We ran r²SCAN+U+rVV10 on CoCl2·2H2O [C2/m] (remark: has imaginary modes; without LO-TO splitting) and found that its highest phonon wavenumber at q = 0 (without LO–TO splitting) is 3579 1/cm.

When PdS2O6F2 [P-3] is calculated with r²SCAN+rVV10 (remark: without LO-TO splitting), the highest phonon wavenumber at q = 0 (without LO–TO splitting) is 1219 1/cm.

When LaAlCO [P63mc] is calculated with r2SCAN meta-GGA (remark: without LO-TO splitting), the highest phonon wavenumber at q = 0 (without LO–TO splitting) is 766 1/cm.

We ran HSE03 on Y3Co2Ga [P4/mmm] (remark: without LO-TO splitting) and found that its highest phonon wavenumber at q = 0 (without LO–TO splitting) is 183 1/cm.

When Au3Al5 [Pmmm] is calculated with MACE-MPA-0 (machine-learned potential) (remark: without LO-TO splitting), the highest phonon wavenumber at q = 0 (without LO–TO splitting) is 278 1/cm.

When La$_{3}$Cr$_{2}$N$_{6}$ [I4/mmm] is calculated with r2SCAN meta-GGA (remark: has imaginary modes; without LO-TO splitting), the highest phonon wavenumber at q = 0 (without LO–TO splitting) is 639 1/cm.

We ran PET-OMAD-S (machine-learned potential) on LaCu2Zn2 [I4/mmm] (+1% biaxial strain in the (110) plane) (remark: without LO-TO splitting) and found that its highest phonon wavenumber at q = 0 (without LO–TO splitting) is 189 1/cm.

When Au$_{3}$TeO$_{3}$F$_{3}$ [R3] is calculated with DFT (PBEsol) (remark: without LO-TO splitting), the highest phonon wavenumber at q = 0 (without LO–TO splitting) is 513 1/cm.

We ran r2SCAN meta-GGA on Dy$_{2}$Zn(SO$_{4}$)$_{2}$(TeO$_{3}$)$_{2}$ [P$\bar{1}$] (remark: without LO-TO splitting) and found that its highest phonon wavenumber at q = 0 (without LO–TO splitting) is 1166 1/cm.

We ran PET-OMat-S (machine-learned potential) on Y$_{8}$AsP$_{3}$Sb$_{4}$ [I4/mmm] (remark: without LO-TO splitting) and found that its highest phonon wavenumber at q = 0 (without LO–TO splitting) is 227 1/cm.

We ran optPBE-vdW on ordered W$_{0.5}$Mo$_{0.5}$Pt [Pmmm] (remark: without LO-TO splitting) and found that its highest phonon wavenumber at q = 0 (without LO–TO splitting) is 191 1/cm.

We ran r2SCAN meta-GGA on RbPt(SO$_{4}$)$_{2}$ [P$\bar{1}$] (remark: without LO-TO splitting) and found that its highest phonon wavenumber at q = 0 (without LO–TO splitting) is 1298 1/cm.

When Ti$_{2}$CP [P6$_{3}$/mmc] is calculated with MACE-MPA-0 (machine-learned potential) (remark: without LO-TO splitting), the highest phonon wavenumber at q = 0 (without LO–TO splitting) is 516 1/cm.

We ran HSE06 hybrid DFT on SrCaAu2Ga2 [P-3m1] (-0.75% uniaxial strain along [1-100]) (remark: without LO-TO splitting) and found that its highest phonon wavenumber at q = 0 (without LO–TO splitting) is 207 1/cm.

When Ba$_{2}$HfReN$_{5}$ [Pnma] is calculated with r2SCAN meta-GGA (remark: without LO-TO splitting), the highest phonon wavenumber at q = 0 (without LO–TO splitting) is 1004 1/cm.

We ran r2SCAN meta-GGA on K$_{3}$AgO$_{2}$ [Ibam] (remark: without LO-TO splitting) and found that its highest phonon wavenumber at q = 0 (without LO–TO splitting) is 435 1/cm.

When CaBiBS4 [C2/m] is calculated with r²SCAN+rVV10 (remark: without LO-TO splitting), the highest phonon wavenumber at q = 0 (without LO–TO splitting) is 888 1/cm.

When VPdSi$_{2}$ [P4/mmm] is calculated with DFT (PBEsol) (remark: without LO-TO splitting), the highest phonon wavenumber at q = 0 (without LO–TO splitting) is 348 1/cm.

When CuSe$_{6}$F$_{2}$ [P$\bar{1}$] is calculated with r²SCAN+rVV10 (remark: without LO-TO splitting), the highest phonon wavenumber at q = 0 (without LO–TO splitting) is 561 1/cm.

When α-tin monosulfide (at 1.5 GPa) is calculated with DFT (PBEsol) (remark: without LO-TO splitting), the highest phonon wavenumber at q = 0 (without LO–TO splitting) is 279 1/cm.

When ordered W$_{0.5}$Mo$_{0.5}$O$_{3}$ [R3m] (at 6 GPa) is calculated with revPBE0 (remark: without LO-TO splitting), the highest phonon wavenumber at q = 0 (without LO–TO splitting) is 1122 1/cm.

When zirconium monoboride [Cmcm] is calculated with DFT (PBEsol) (remark: without LO-TO splitting), the highest phonon wavenumber at q = 0 (without LO–TO splitting) is 645 1/cm.

When Rb$_{2}$MoO$_{3}$(SeO$_{3}$) [Pnma] is calculated with r2SCAN meta-GGA (remark: without LO-TO splitting), the highest phonon wavenumber at q = 0 (without LO–TO splitting) is 949 1/cm.

We ran r²SCAN+U on Fe$_{2}$O(PO$_{4}$) [C2/c] (remark: without LO-TO splitting) and found that its highest phonon wavenumber at q = 0 (without LO–TO splitting) is 1081 1/cm.

When HfTi$_{2}$InC [P4/mmm] is calculated with PET-OMat-S (machine-learned potential) (remark: without LO-TO splitting), the highest phonon wavenumber at q = 0 (without LO–TO splitting) is 616 1/cm.

We ran PET-OMat-S (machine-learned potential) on LaAs$_{2}$P [Pm] (remark: without LO-TO splitting) and found that its highest phonon wavenumber at q = 0 (without LO–TO splitting) is 322 1/cm.

We ran PET-OMAD-S (machine-learned potential) on CaMgSbH [P4/nmm] (remark: without LO-TO splitting) and found that its highest phonon wavenumber at q = 0 (without LO–TO splitting) is 794 1/cm.

We ran DFT-LDA on CoNi$_{2}$Zn [P4/mmm] (remark: without LO-TO splitting) and found that its highest phonon wavenumber at q = 0 (without LO–TO splitting) is 293 1/cm.

We ran PET-OMAD-S (machine-learned potential) on La$_{2}$Ru$_{2}$GeSi [P4mm] (remark: without LO-TO splitting) and found that its highest phonon wavenumber at q = 0 (without LO–TO splitting) is 337 1/cm.

We ran r2SCAN meta-GGA on LuTi2Ga4 [I4/mmm] (+3.6% uniaxial strain along [001], other dimensions held) (remark: without LO-TO splitting) and found that its highest phonon wavenumber at q = 0 (without LO–TO splitting) is 279 1/cm.

We ran PET-MAD-S 1.6 (machine-learned potential) on Rb2Cu2HfS4 [C222] (+1.5% uniaxial strain along [001]) (remark: without LO-TO splitting) and found that its highest phonon wavenumber at q = 0 (without LO–TO splitting) is 387 1/cm.

When Sc$_{4}$HfCd$_{5}$ [P4/mmm] is calculated with MACE-MPA-0 (machine-learned potential) (remark: without LO-TO splitting), the highest phonon wavenumber at q = 0 (without LO–TO splitting) is 173 1/cm.